| formula | symmetry | functional | remark | result |
|---|---|---|---|---|
| MgVN2 | P63/mmc | r²SCAN | other calculations of this phase find no net moment | magnetic moment per formula unit 0.93 μB |
| TiCrO$_3$ | R3c | r2SCAN+U | - | net moment per formula unit 2.0 μB |
| CdTi$_4$B$_6$ | P$\bar{6}$m2 | r²SCAN | - | net moment per formula unit 0.00 μB |
| Mo$_2$BaTl$_2$O$_8$ | R$\bar{3}$m | r²SCAN | - | total spin moment 0.00 μB/formula unit |
| Bi$_5$O$_7$I | Ibca | r2SCAN+D4 | - | net moment per formula unit 0.00 μB |
| WTaB$_4$ | P$\bar{6}$m2 | r²SCAN | - | net moment 0.00 μB/formula unit |
| Lu$_5$GdN$_6$ | C2/m | r²SCAN | another spin order may be lower | magnetic moment 7.00 μB/formula unit |
| GaMn$_3$ | Fm$\bar{3}$m | GGA-PBEsol | not the ground state | total spin moment 2.88 μB per formula unit |
| MoCaSrTe$_4$ | P2/m | r2SCAN+rVV10 | - | total spin moment 0.00 μB/formula unit |
| LiNaB$_2$C$_2$ | P$\bar{3}$m1 | r²SCAN | - | total magnetization 0.00 μB per formula unit |
| Be$_2$ZnSe$_3$ | P4$_2$/mmc | r2SCAN+rVV10 | - | net magnetic moment 0.00 μB per formula unit |
| CoBaGe | P4/nmm | HSE | - | magnetic moment 0.30 μB/formula unit |